K$_3$MoO$_5$ (No. 87)
functional: r2SCAN+rVV10
net magnetization: 0.00 μB per atom

rock-salt BaO (Fm-3m)
functional: diffusion Monte Carlo on cohesion (with LDA's fixed nodes, against r2SCAN)
DMC correction to the cohesive energy: -0.17 eV atom⁻¹

Mn13Al4Sb2Si2O28 (C2/m)
functional: r2SCAN+U
remark: without LO-TO splitting
highest Γ-point phonon frequency: 945 cm⁻¹

Zr$_2$Ti$_2$PdPt$_3$Si$_4$ (No. 42)
functional: PET-OMat-S (machine-learned potential)
V/N: 18.1 Å^3/atom

TiAl$_3$ (No. 139)
functional: r2SCAN meta-GGA
√⟨v_F²⟩: 4.74 10⁵ m/s
plasma energy along the a direction: 3.77 eV
b-axis plasma frequency: 3.77 eV
unscreened plasma frequency along c: 2.26 eV

Zr$_3$Co$_3$Si (No. 12)
functional: r2SCAN meta-GGA
density of electronic states at ε$_F$: 0.60 per eV per atom

Ni4PdPt4 (I4/mmm)
functional: r2SCAN meta-GGA
ΔE$_f$: -0.06 eV atom⁻¹

Pd2AuAl (P4/mmm)
functional: r2SCAN meta-GGA
net magnetization: 0.00 μB per atom